DFT results

ordered Cs0.2Na0.8Br in #12 by r²SCAN+rVV10 -> electron density of states mass 0.37 m_e, effective density of conduction states at 300 K 5.5e+18 per cm³, distance to the next conduction band 1.31 eV, hole mass 4.2 m_e, hole density of states mass 5.0 m_e, effective density of valence states at 300 K 2.8e+20 per cm³
In2ZrF6 in P-3m1 by r²SCAN+rVV10 -> electron density of states mass 1.1 m_e, effective density of conduction states at 300 K 3e+19 per cm³, distance to the next conduction band 1.57 eV, hole mass 0.34 m_e, hole density of states mass 0.72 m_e, effective density of valence states at 300 K 1.5e+19 per cm³
RhGeSbO6 in #163 by DFT (r2SCAN) -> electron density of states mass 4.6 m_e, effective density of conduction states at 300 K 2.5e+20 per cm³, distance to the next conduction band 0.01 eV, hole mass 2.7 m_e, hole density of states mass 4.5 m_e, effective density of valence states at 300 K 2.4e+20 per cm³
Sr3AsP in #14 by r²SCAN+rVV10 -> electron density of states mass 0.25 m_e, effective density of conduction states at 300 K 3e+18 per cm³, distance to the next conduction band 0.33 eV, hole mass 2.0 m_e, hole density of states mass 3.8 m_e, effective density of valence states at 300 K 1.9e+20 per cm³
Sr3Mn2Cu2As4 in P-3m1 by DFT (r2SCAN) -> electron density of states mass 2.6 m_e, effective density of conduction states at 300 K 1.1e+20 per cm³, distance to the next conduction band of its spin 0.13 eV, hole mass 0.29 m_e, hole density of states mass 0.62 m_e, effective density of valence states at 300 K 1.2e+19 per cm³
BaCuAsSe3 in #11 by r²SCAN+rVV10 -> electron density of states mass 0.65 m_e, effective density of conduction states at 300 K 1.3e+19 per cm³, distance to the next conduction band 0.65 eV, hole mass 1.2 m_e, hole density of states mass 3.6 m_e, effective density of valence states at 300 K 1.7e+20 per cm³
Li4Ra3As4 in Immm by r²SCAN+rVV10 -> electron density of states mass 1.0 m_e, effective density of conduction states at 300 K 2.6e+19 per cm³, distance to the next conduction band 1.10 eV, hole mass 0.48 m_e, hole density of states mass 1.3 m_e, effective density of valence states at 300 K 3.6e+19 per cm³
RbThS2F in P21/m by r²SCAN+rVV10 -> electron density of states mass 2.6 m_e, effective density of conduction states at 300 K 1e+20 per cm³, distance to the next conduction band 0.20 eV, hole mass 5.5 m_e, hole density of states mass 9.8 m_e, effective density of valence states at 300 K 7.7e+20 per cm³
GaSnTaO6 in P-31c by DFT (r2SCAN) -> electron density of states mass 1.3 m_e, effective density of conduction states at 300 K 3.6e+19 per cm³, distance to the next conduction band 0.82 eV, hole mass 3.2 m_e, hole density of states mass 7.4 m_e, effective density of valence states at 300 K 5e+20 per cm³
CsSb(AsO4)2 in #147 by DFT (r2SCAN) -> electron density of states mass 0.68 m_e, effective density of conduction states at 300 K 1.4e+19 per cm³, distance to the next conduction band 2.11 eV, hole mass 4.9 m_e, hole density of states mass 10 m_e, effective density of valence states at 300 K 7.9e+20 per cm³
C9H6Br2Cl2N4O2 in #2 by r²SCAN+rVV10 -> electron density of states mass 3.6 m_e, effective density of conduction states at 300 K 1.7e+20 per cm³, distance to the next conduction band 0.13 eV, hole mass 3.8 m_e, hole density of states mass 3.7 m_e, effective density of valence states at 300 K 1.8e+20 per cm³
C20H17O2P in Cc by r²SCAN+rVV10 -> electron density of states mass 6.3 m_e, effective density of conduction states at 300 K 3.9e+20 per cm³, distance to the next conduction band 0.30 eV, hole density of states mass 24 m_e, effective density of valence states at 300 K 2.9e+21 per cm³, distance to the next valence band 0.00 eV